- tetragonal Mg2CdZnSe4 (P-42m, #111): SevenNet-0 (machine-learned potential) lowest ω_opt(Γ) (< 0 if imaginary) 57.10 cm^-1
- monoclinic SrAl4O7 (C2/c, #15), at 300 K: r2SCAN lattice contribution to the thermal conductivity parallel to a 7.1 W/m·K, lattice thermal conductivity κ_l in the b direction 7.0 W/m·K, LTC along the c-axis 11 W/m·K